DFT results

| Compound | Space group | System | Theory | Computed band-gap energy [eV] |
|---|---|---|---|---|
| Ba2Cu | No. 139 | - | rev-vdW-DF2 | 0.00 |
| L12 YAl3 | Pm-3m | - | HSE | 0.00 |
| AgGa4S7 | No. 31 | - | HSE | 0.51 |
| NaLiTl2I4 | P2/m | - | HSE | 2.79 |
| LaGaZrO5 | No. 15 | - | HSE | 5.87 |
| La2PtAuZn4 | No. 38 | - | GGA-PBEsol | 0.00 |
| Y4SbP2Se | No. 10 | - | GGA-PBEsol | 0.00 |
| CBrN | I4mm | at 4 GPa | DD-RSH-CAM | 7.26 |